According to r2SCAN meta-GGA, KW2O5(AsO4) in P212121 has a quadrupole coupling size (As) of 50.4 MHz and a highest NQR line (As) of 26.4 MHz.

At the r2SCAN+rVV10 shifted to the HSE06 gap level, Li2AgAsSe4 in I-4 shows a calculated onset above band gap of 0.14 eV, an onset of direct absorption at 10 per μm of 2.27 eV, a direct absorption at 589 nm of 3.9 per μm and an efficiency of an ideal solar cell 0.5 μm thick by direct absorption of 21.1 %.

According to r2SCAN meta-GGA, Al2VO4(OH)3 in C2/m has a nearest neighbours (O–H) of 0.96 Å, a nearest neighbours (V–O) of 1.69 Å and a nearest neighbours (Al–O) of 1.77 Å.

According to r2SCAN meta-GGA, Pd2NiGa in P4/mmm has an elastic constant C12 of 141.8 GPa, an elastic constant C13 of 158.8 GPa, an elastic constant C33 of 214.9 GPa, an elastic constant C44 of 90.57 GPa, a largest spin moment on one atom of 0.655 μB and a Poisson's ratio (Hill average) of 0.342.

According to PET-OMat-S (machine-learned potential), MgAgInTe3 in Cm has a shear modulus (Hill average) of 9.92 GPa, a Young's modulus (Hill average) of 27.07 GPa, a Poisson's ratio (Hill average) of 0.365, a longitudinal speed of sound in a polycrystal of 3.058 km/s, a transverse speed of sound in a polycrystal of 1.410 km/s and an elastic Debye temperature of 144.7 K.

At the DD-r2SCANH level, K2BeGeTe4 in I-4 (+3% biaxial strain in the (001) plane, other dimensions held) shows a calculated smallest direct gap of 2.364 eV.

At the r2SCAN meta-GGA level, Hf2Au8Al in Immm shows a field gradient Vzz (Al) of 3.94 ×10²¹ V/m² and a field gradient's asymmetry (Al) of 0.31.

According to r2SCAN meta-GGA, a (10-14)-oriented ScNbNi2Pb2 surface in R3m (no spin) (remark: may be polar) has a surface energy of 1.7 J/m2.

At the r2SCAN+U level, ZnFeCrO4 in Imma shows an electron mass (along a) of 1.1 m_e, an electron mass (along b) of 3.5 m_e and an electron mass (along c) of 44 m_e.

At the r2SCAN+U level, a neutral strontium vacancy in Sr3InCrO6 in R-3c (Sr-rich) shows a change of net moment of 0.0 μB.

According to r2SCAN meta-GGA, scheelite lutetium orthovanadate has a hole mass (harmonic mean over directions) of 2.107 m_e.

According to r2SCAN meta-GGA, Na4Tb3ScS8 in R-3m has an energy above hull of 11 meV/atom and a density of 4.07 g/cm³.